Calculated properties

| compound | space group | theory | result |
|---|---|---|---|
| InGeGaTe3 | I4mm | LDA | unit cell volume (Z = 2) 313.3 Å³ |
| InBrCl2 | Fddd | r2SCAN+rVV10 | unit cell volume (64 atoms) 1786 Å³ |
| alpha-MgH2 | - | MACE-MPA-0 (a learned potential that was trained on PBE), at its own relaxed structure and not DFT's | cell volume V 60.78 Å³; number of atoms in the cell 6; volume per atom 10.13 Å³ |
| ReB2-type RuB2 | - | SevenNet-l3i5 (machine-learned potential) | unit cell volume (Z = 2) 53.90 Å³ |